Simulation summary

1. Hf-Zr-Ni-Al compound HfZr2Ni3Al3 in Amm2: MACE-MPA-0 (machine-learned potential) unit cell volume 286.2 Å³, number of atoms in the cell 18
2. ZrMnAs2 in P4/nmm: r²SCAN unit cell volume 139.5 Å³, number of formula units Z 2
3. chromium vanadium selenide (Cr2V3Se6) in P312: r²SCAN unit cell volume (Z = 1) 207.7 Å³
4. tin zinc arsenide (Sn3Zn3As4) in P-42m: GGA-PBE unit cell volume (10 atoms) 265.7 Å³
5. Rb4Ba4TiNb2WO15(O2) in P1: r²SCAN unit cell volume 537.1 Å³, number of atoms in the cell 29
6. gold tantalum chloride (AuTaCl7) in P1: r²SCAN unit cell volume (18 atoms) 538.0 Å³
7. orthorhombic perovskite GdGaO3: HSE unit cell volume 224.4 Å³, number of atoms in the cell 20
8. CdC6I2 in P6_3mc: r2SCAN+rVV10 unit cell volume 332.1 Å³, number of atoms in the cell 18, volume per atom 18.45 Å³
9. magnesium zinc oxide (Mg4Zn3O7) in R3m: BLYP unit cell volume (hexagonal axes) 427.1 Å³, number of formula units Z 3
10. Na2RbPS4 in I-42m: SOGGA unit cell volume (Z = 2) 403.2 Å³, volume per atom 25.20 Å³
11. barium aluminum tin telluride (BaAl4SnTe8) in C2: PBE0 unit cell volume (28 atoms) 952.0 Å³, volume per atom 34.00 Å³
12. ordered Si0.5Sn0.5 in Imm2: PET-MAD-S 1.6 (machine-learned potential) unit cell volume (12 atoms) 325.4 Å³, volume per atom 27.12 Å³